Compound  Space group  Case  Functional  Result  expt.
BaO12Pd6  C2/m  -  DFT-r2SCAN  average volume per atom 12.3 A^3/atom  -
wurtzite CdSe  -  -  r2SCAN+rVV10  net magnetization 0.00 μ_B/atom  -
Co3Mn4Ni  Fmm2  -  DFT-PBEsol  ΔE_f -0.05 eV/atom  -
alpha-Cl2Mg  R-3m  atomically thin sheet, 1 layer  PBEsol+D3  calculated E_g (direct) 6.071 eV  bulk Cl2Mg (R-3m): band gap 9.2 eV
HfN4VZr2  C2  spins alternating (110) planes  DFT-HSE06  average volume per atom 11.3 A^3/atom  -
Mg3PtZn  Pmmn  -  DFT-r2SCAN  reflectance at 450 nm 69 %; reflectance at 550 nm 77 %; reflectance at 633 nm 77 %; reflectance at 650 nm 76 %  -
Al4La5  C2/m  -  DFT-r2SCAN  number of 5d electrons per lanthanum atom in filled states 2.3; barycentre of the filled part of the La 5d band referenced to the Fermi energy -1.40 eV; number of 4f electrons per lanthanum atom in filled states 0.1; barycentre of the filled part of the La 4f band referenced to the Fermi energy -0.90 eV; number of 3p electrons per aluminum atom in filled states 2.1; barycentre of the filled part of the Al 3p band referenced to the Fermi energy -1.64 eV  -
PS4Sc  P-1  S 2p core level, reference: 2H-TaS2, in space group 194  DFT-r2SCAN  binding energy relative to the valence band maximum 160.96 eV; core-electron binding energy shift (ΔCEBE) 0.15 eV; core-level shift in the initial-state approximation -0.65 eV; relaxation contribution to the binding energy shift 0.81 eV  -
Zr4PtGa3  Pmm2  -  DFT-r2SCAN  C44 65.1 GPa; C55 61.7 GPa; C66 120 GPa  -
Ba2HfO6Rh  Fm-3m  -  DFT-r2SCAN  calculated total gap width in the non-metallic spin channel 2.20 eV  -
Sc13Sn2  P-1  -  DFT-r2SCAN  principal EFG component V_zz at the Sn site -4.03 ×10²¹ V/m²; EFG asymmetry (Sn) 0.46  -
Cr4LaSe8  R-3m  -  DFT-r2SCAN  average on-site force constant of La 80 N/m; average on-site force constant of Cr 134 N/m; average on-site force constant of Se 108 N/m  -